Computed values

1. AgNi5 [P4/mmm]: DFT (PBEsol) volume of the conventional unit cell 68.70 Å³, number of formula units Z 1
2. Ni5SiSb [P4/mmm]: DFT (r2SCAN) volume of the conventional unit cell 86.45 Å³, number of formula units Z 1
3. Ga6Zn7 [R-3]: DFT-LDA unit cell volume (hexagonal axes, Z = 3) 594.4 Å³
4. Ag2PdBr2Cl2 [Cmce]: r2SCAN+rVV10 unit cell volume 685.4 Å³, number of atoms in the cell 28
5. HgTa3 [Pm-3n]: SevenNet-l3i5 (machine-learned potential) volume of the conventional unit cell (8 atoms) 149.6 Å³
6. Ir2Pd2CoNi3Si4 [Fmm2]: SevenNet-l3i5 (machine-learned potential) cell volume V 608.1 Å³, number of atoms in the cell 48, volume per atom 12.67 Å³
7. covellite copper(II) sulphide [P6_3/mmc]: r2SCAN0 unit-cell volume 202.9 Å³, number of atoms in the cell 12, volume per atom 16.91 Å³
8. CaZn4Se5 [I-4m2]: DFT (PBEsol) volume of the unit cell 487.7 Å³, number of atoms in the cell 20, volume per atom 24.38 Å³
9. Cs2RbYI6 [Fm-3m]: DFT (r2SCAN) cell volume (40 atoms) 2152 Å³
10. Mo3TiN4 [C2/m]: DFT (r2SCAN) cell volume (Z = 2) 157.8 Å³
11. rock-salt ScN [Fm-3m]: PET-OMAD-S (machine-learned potential) unit-cell volume (8 atoms) 89.09 Å³
12. GaNa4Cl5 [C2/m]: hybrid DFT (HSE06) cell volume V 475.2 Å³, number of atoms in the cell 20
13. WPI [P-6m2]: PBE+D3(BJ) unit-cell volume (6 atoms) 117.2 Å³, volume per atom 19.53 Å³
14. NiPt [P-6m2]: DFT (PBEsol) volume of the conventional unit cell (2 atoms) 26.11 Å³, volume per atom 13.06 Å³
15. SnZr2Ba3O9 [Cmmm]: MACE-MPA-0 (machine-learned potential) volume of the unit cell 454.9 Å³, number of formula units Z 2
16. Sn5SrTe6 [C2/m]: PET-OMat-S (machine-learned potential) volume of the unit cell 817.1 Å³, number of atoms in the cell 24
17. ordered CdSn0.5Ge0.5As2 [I-4]: PBEsol0 cell volume 414.3 Å³, number of atoms in the cell 16, volume per atom 25.90 Å³
18. body-centered cubic columbium: DFT (PBE) cell volume (2 atoms) 36.37 Å³
19. GaAuBa2Cl8 [P4mm]: PBE+D3(BJ) cell volume V (12 atoms) 325.8 Å³
20. CuRhCo6Ta4 [Cm]: SevenNet-l3i5 (machine-learned potential) cell volume (24 atoms) 317.1 Å³, volume per atom 13.21 Å³
21. SnGeHfO6 [P312]: SOGGA11 unit cell volume (Z = 1) 102.7 Å³
22. alpha-molybdenum monoboride: DFT (PBEsol) unit-cell volume (Z = 8) 162.6 Å³
23. Hg2Cd2SeTe3 [Amm2]: MACE-MPA-0 (machine-learned potential) unit cell volume 564.8 Å³, number of formula units Z 2
24. Ni3O4 [C2/m]: r2SCAN+U unit cell volume 137.6 Å³, number of formula units Z 2